Simulation summary

Formula & Space group & Method & Voigt-Reuss-Hill Poisson ratio ν$_{VRH}$ & Isotropic aggregate V$_{P}$ [km/s] & Transverse sound velocity v$_{t}$ of the polycrystalline aggregate [km/s] & Θ$_{D}$ (elastic) [K] \\
\hline
TaRhBa$_{2}$O$_{6}$ & Fm$\bar{3}$m & HSE & 0.255 & 6.261 & 3.591 & 503.1 \\